Calculated properties

* Mg2Ir3Sn (Cmmm): r2SCAN meta-GGA volume-normalized absorption cross section of a small nanosphere in water (400–700 nm) 17 μm²/μm³, volume-normalized absorption cross section of a small nanosphere in water (700–1350 nm) 7.1 μm²/μm³
* SrLa2Ta2N6 (I4/mmm): r2SCAN meta-GGA average QTAIM charge of Sr 1.52 e, average QTAIM charge of La 1.90 e, average QTAIM charge of Ta 2.43 e, average QTAIM charge of N -1.70 e
* Cs3H2F (Cmmm): WC compression modulus 16 GPa
* Sm4Ge3S12 (R3c), 300 K: r2SCAN meta-GGA wavenumber below which modes carry 50% of the heat in a polycrystal with 100 nm grains 39 cm⁻¹, wavenumber below which modes carry 90% of the heat in a polycrystal with 100 nm grains 133 cm⁻¹
* Hg2Mg4S3Se3 (P3m1): sX-LDA calculated minimum direct energy gap 1.530 eV
* Li2ScZn4 (I4/mmm): r2SCAN meta-GGA calculated E_gap 0.00 eV
* Hf3ZrO8 (I-42m), +2% isotropic strain within the (001) plane: vdW-DF-cx calculated E_gap 3.95 eV
* YFe4Zn (F-43m): r2SCAN meta-GGA avg. Bader vol. (Y) 14.1 Å³, avg. Bader vol. (Fe) 14.8 Å³, avg. Bader vol. (Zn) 16.1 Å³
* MgGa2P2 (P63/mmc): r2SCAN meta-GGA real part of the relative permittivity at 633 nm 16, imaginary permittivity ε″ at 633 nm 1.3
* CuAg3Mo2Te8 (F222): SG4 (remark: doubtful: it includes the strain energy of another functional's geometry) enthalpy of mixing ΔH_mix from the P-42m end members Cu2MoTe4 and Ag2MoTe4 0.045 meV atom⁻¹
* Mg2PtZn (I-4m2): r2SCAN meta-GGA calculated E_gap 0.00 eV
* NaAlSeS (I212121): r2SCAN meta-GGA me* 0.28 m_0